First-principles data

Calculations on CsMgIrCl6 in P312 with HSE06+BSE yield an energy of the lowest bright exciton of 3.134 eV.
Calculations on BiAsSe3 in P2_1/m with r²SCAN+SOC (remark: The undoped crystal's own electrons and holes change the coefficient by 10 μV/K or more up to 10¹⁸ per cm³ at 300 K, up to 10¹⁹ at 600 K and up to 10²⁰ at 900 K, and the second set's often at heavier doping and lower temperature too. Those values hang on the gap, and on giving electrons and holes the same relaxation time. r2SCAN usually makes a gap too narrow. HSE06 gives these bands a gap of 0.30 eV) yield a undoped conductivity over relaxation time (300 K) of 0.072 ×10¹⁸ per Ω m s, a undoped conductivity over relaxation time (600 K) of 0.94 ×10¹⁸ per Ω m s and a undoped conductivity over relaxation time (900 K) of 2.8 ×10¹⁸ per Ω m s.
With HSE06, we obtain for the ruthenium germanide Ru5Ge in P2/m (+1% [010] uniaxial strain) a lowest optical phonon at the zone centre (negative if imaginary) of 11.23 cm⁻¹.
With r2SCAN, we obtain for filled skutterudite TbFe4P12 (211) (P termination above Fe (out of Fe2P2), P, P and P) a work function of 4.74 eV.
Calculations on CeMoBO6 in P2_1/c with r²SCAN+U yield a quadrupole coupling size (B) of 2.68 MHz and a highest NQR line (B) of 1.39 MHz.
With HSE06+BSE, we obtain for BaCF in C2/m (sheared by +1.5% between the [100] and [010] axes) a binding energy of the lowest direct exciton of 1.317 eV and a refractive index at 589 nm with excitons of 1.829.
With r²SCAN with HSE06 band edges, we obtain for F on O's site in Ba2ZnGe2O7 in P-421m (site 8f at 0.08 0.18 0.81) a zero phonon line (hole capture at charge -1) of 3.10 eV, a relaxation energy (hole capture at charge -1) of 1.25 eV, a mean phonon energy (hole capture at charge -1) of 47 meV, a lower bound on the Huang Rhys factor (hole capture at charge -1) of 26.7, a classical barrier to nonradiative capture (hole capture at charge -1) of 0.68 eV and an emission peak if radiative (hole capture at charge -1) of 1.85 eV.
Calculations on MgMn5O7F in R3m with HSE06 yield a computed band gap of 2.42 eV.
Calculations on tetragonal CsPb2Cl5 with r²SCAN+rVV10 yield an isochoric specific heat at 298 K of 0.268 J/(g K).
Calculations on the lanthanum zinc ruthenium oxide La2ZnRuO6 in R-3 with r2SCAN yield a mean spins with what they induce (Ru) of 2 μB.
With GAM, we obtain for the vanadium tungsten germanide V6WGe in Pm-3 a computed band gap of 0.00 eV.
Calculations on Cs2TlInF6 in Fm-3m with r2SCAN yield an energy above hull of 0.0 meV/atom, a cohesive energy of 3.88 eV/atom, a density of 5.49 g/cm³ and a formation energy with spin-orbit coupling of -2.752 eV/atom.